DFT results

r2SCANh gives BaAu2SiTe4 [I222, no. 23] a volume of the conventional unit cell of 540.0 Å³ and a number of formula units Z of 2.
vdW-DF2 predicts that Heusler Mn2VAl [Fm-3m] has a volume of the conventional unit cell (Z = 4) of 205.0 Å³ and a volume per atom of 12.81 Å³.
r2SCAN+SOC predicts that Nb2Cu3 [Immm] has a volume of the conventional unit cell of 141.8 Å³ and a number of formula units Z of 2.
r²SCAN predicts that Tl5S2I [I4/mcm, no. 140] has a volume of the conventional unit cell (Z = 4) of 1025 Å³.
HSE predicts that RhSn2 [I4/mcm] has a volume of the conventional unit cell of 232.7 Å³ and a number of atoms in the cell of 12.
HISS gives ScIrFeB2 [I-4m2] a volume of the conventional unit cell of 114.8 Å³, a number of atoms in the cell of 10 and a volume per atom of 11.48 Å³.
r2SCAN+rVV10 gives Y8AuSb3Te4 [R-3m] a volume of the conventional unit cell (hexagonal axes) of 1392 Å³ and a number of atoms in the cell of 48.
HISS+SOC predicts that PbGe5SiC [Pmm2, no. 25] has a volume of the conventional unit cell (Z = 1) of 163.9 Å³.
r²SCAN predicts that BaGaRuO5 [C2/c, no. 15] has a volume of the conventional unit cell (32 atoms) of 439.4 Å³.
r²SCAN predicts that Lu5Co6Ni5 [R-3m] has a volume of the conventional unit cell (hexagonal axes, Z = 9) of 2065 Å³ and a volume per atom of 14.34 Å³.
r²SCAN predicts that Cd3ZnSeTe3 [Pmm2, no. 25] has a volume of the conventional unit cell of 254.9 Å³ and a number of atoms in the cell of 8.
GGA-PBEsol predicts that SrCaTiRuO6 [Pmmm, no. 47] has a volume of the conventional unit cell (Z = 1) of 115.7 Å³ and a volume per atom of 11.57 Å³.
r²SCAN predicts that GaTaN2 [R3m, no. 160] has a volume of the conventional unit cell (hexagonal axes) of 132.5 Å³, a number of atoms in the cell of 12 and a volume per atom of 11.04 Å³.
N12 gives Ba2MgIn3 [Cm, no. 8] a volume of the conventional unit cell of 382.0 Å³, a number of atoms in the cell of 12 and a volume per atom of 31.83 Å³.
PBE+D3(BJ) predicts that HfSSe [P3m1, no. 156] has a volume of the conventional unit cell of 68.56 Å³ and a number of atoms in the cell of 3.
HSE predicts that MgB2C2 [I4/mcm, no. 140] has a volume of the conventional unit cell (Z = 4) of 181.8 Å³.
PBE+D3(BJ) predicts that AlBN2 [Amm2, no. 38] has a volume of the conventional unit cell (Z = 6) of 257.4 Å³ and a volume per atom of 10.72 Å³.
r²SCAN gives YLuNb2O8 [C2, no. 5] a volume of the conventional unit cell of 290.0 Å³, a number of formula units Z of 2 and a volume per atom of 12.08 Å³.
SOGGA11 predicts that ZnMoN2 [P6_3/mmc, no. 194] has a volume of the conventional unit cell (Z = 2) of 77.73 Å³.
DFT-LDA predicts that ordered PdIn0.5Al0.5 [Fm-3m, no. 225] has a volume of the conventional unit cell (16 atoms) of 244.3 Å³.
r2SCAN+rVV10 predicts that CoSe [P6_3mc, no. 186] has a volume of the conventional unit cell of 83.56 Å³ and a number of atoms in the cell of 4.
r²SCAN predicts that Au3Cu [I4/mmm, no. 139] has a volume of the conventional unit cell (8 atoms) of 129.2 Å³.
r2SCAN+rVV10 gives Ti4Ag7Zn2Ga3 [P4/mmm] a volume of the conventional unit cell (Z = 1) of 253.9 Å³ and a volume per atom of 15.87 Å³.
PET-OMat-S (machine-learned potential) gives Ag2HfSO6 [Fm-3m, no. 225] a volume of the conventional unit cell of 431.8 Å³ and a number of formula units Z of 4.